We ran r2SCAN on iron aluminum silicide (Fe2Al3Si) (P4mm) and found that its unit cell volume (Z = 1) is 73.14 Å³.